Al2C3N6(11-20) surface (R-3c, rhombohedral), outermost layer CN4, subsurface 2 C by r2SCAN -> γ_surf 0.66 J m⁻²
titanium tin oxide (Ti2Sn3O10) (P-421m, tetragonal), (100)-oriented surface by r2SCAN -> γ_surf 1.21 J m⁻²
sodium copper trifluoride(100) surface (Pnma, orthorhombic), film 5.6 angstroms in thickness by r2SCAN -> γ_surf 0.39 J m⁻²
Ti3NbN4 (Pm-3m), (110) surface, ending in half a plane of Ti2N2 over TiNbN2 by r2SCAN -> γ_surf 2.18 J m⁻²